EAM (force field) predicts that tetragonal TaW$_3$ [P4/mmm] has a unit-cell volume of 65.09 Å³, a number of atoms in the cell of 4 and a volume per atom of 16.27 Å³. r2SCAN+rVV10 predicts that orthorhombic Ba$_2$PtH$_4$ [Pmmn] has a volume of the unit cell (Z = 2) of 259.0 Å³. r2SCAN gives cubic Ti$_2$H [Pn-3m] a unit cell volume of 75.72 Å³ and a number of formula units Z of 2. PBEsol gives trigonal TiO$_2$ [P3$_1$21] a cell volume (Z = 3) of 177.3 Å³. r2SCAN gives orthorhombic HgCd$_2$O$_3$ [Imm2] a cell volume of 201.2 Å³ and a number of atoms in the cell of 12. r2SCAN gives kappa-Fe$_3$AlC [Pm-3m] a unit cell volume (5 atoms) of 54.58 Å³. r2SCAN gives rock-salt YSe [Fm-3m] a volume of the conventional unit cell (Z = 4) of 191.0 Å³. PET-OMAD-S (machine-learned potential) predicts that Hf5VC6 [C2/m] has a unit cell volume (Z = 2) of 279.6 Å³. LDA gives B2 ScRu a conventional cell volume of 30.77 Å³ and a number of formula units Z of 1. optPBE-vdW predicts that orthorhombic YLu$_2$Sc$_3$Pd$_6$ [Immm] has a cell volume of 470.8 Å³ and a number of atoms in the cell of 24. PBEsol predicts that trigonal Au$_3$Cu$_5$Sb$_8$ [P-3m1] has a unit cell volume (16 atoms) of 326.8 Å³. LDA gives orthorhombic MgCl$_2$ [Pnnm] a volume of the unit cell (Z = 2) of 122.9 Å³. r2SCANh gives tetragonal Al$_4$C$_2$SeS [I-4] a volume of the conventional unit cell of 251.8 Å³, a number of formula units Z of 2 and a volume per atom of 15.74 Å³. PBEsol gives TiGa3 [Pm-3m] a cell volume V (Z = 1) of 60.79 Å³. r2SCAN gives monoclinic Sr$_2$NdOsO$_6$ [C2/m] a volume of the conventional unit cell of 291.4 Å³ and a number of atoms in the cell of 20. MACE-MPA-0 (machine-learned potential) predicts that rhombohedral NaSnAs [R3m] has a volume of the unit cell (hexagonal axes, 9 atoms) of 246.1 Å³ and a volume per atom of 27.34 Å³. r2SCAN predicts that monoclinic Rh$_6$PdPt [C2/m] has a volume of the conventional unit cell of 224.8 Å³, a number of formula units Z of 2 and a volume per atom of 14.05 Å³. r2SCAN gives tetragonal Li$_5$SbSe [P4/mmm] a unit cell volume (Z = 1) of 125.2 Å³. WC gives tetragonal SrCuO$_2$ a volume of the conventional unit cell (4 atoms) of 51.87 Å³ and a volume per atom of 12.97 Å³. r2SCAN+D3(BJ)-ATM predicts that orthorhombic HfTa$_2$WSi$_2$ [Fmm2] has a cell volume (24 atoms) of 383.7 Å³ and a volume per atom of 15.99 Å³. HSE06 gives rhombohedral Nb$_6$Mn$_7$ [R-3m] a cell volume V (hexagonal axes) of 533.5 Å³, a number of formula units Z of 3 and a volume per atom of 13.68 Å³. Stillinger-Weber (force field) predicts that trigonal Cd$_3$HgZn$_2$Se$_6$ [P3m1] has a cell volume V (12 atoms) of 311.6 Å³. HSE06 gives monoclinic Ti$_2$TaMoNb$_2$C$_6$ [C2] a cell volume of 252.3 Å³, a number of formula units Z of 2 and a volume per atom of 10.51 Å³. r2SCAN gives hexagonal La$_2$CdAl$_3$ [P6$_3$/mmc] a unit-cell volume of 278.0 Å³, a number of formula units Z of 2 and a volume per atom of 23.17 Å³. r2SCAN+SOC gives TaMo2 [P4/mmm] a volume of the conventional unit cell of 97.78 Å³ and a number of formula units Z of 2. r2SCAN+SOC predicts that ZrTi3N4 [Cmmm] has a unit-cell volume of 162.7 Å³, a number of formula units Z of 2 and a volume per atom of 10.17 Å³. r2SCAN gives InGaAl2O6 [C2/c] a cell volume of 463.2 Å³ and a number of formula units Z of 4. r2SCAN+rVV10 predicts that rhombohedral Mg$_2$P$_2$Se$_6$ [R-3] has a volume of the unit cell (hexagonal axes) of 716.4 Å³ and a number of atoms in the cell of 30. r2SCAN+rVV10 gives NbSeS2 [P-1] a unit cell volume of 321.9 Å³, a number of atoms in the cell of 16 and a volume per atom of 20.12 Å³. PBEsol predicts that orthorhombic Sr$_4$SbCl$_5$ [Immm] has a cell volume (20 atoms) of 630.4 Å³ and a volume per atom of 31.52 Å³. LDA gives trigonal NiTeSe [P3m1] a volume of the unit cell of 57.47 Å³ and a number of atoms in the cell of 3. r2SCAN predicts that Mg3Ga [Pm-3m] has a unit cell volume of 80.28 Å³ and a number of formula units Z of 1.